Lu₂SeS₂ (No. 71)
functional: derived from AMSET without the carriers' screening of phonons (r²SCAN's bands fitted to HSE06's, with spin-orbit coupling), and from the phonons' Boltzmann equation (r²SCAN+rVV10)
peak p-type ZT at 600 K with the lattice thermal conductivity scaled from 300 K: 0.118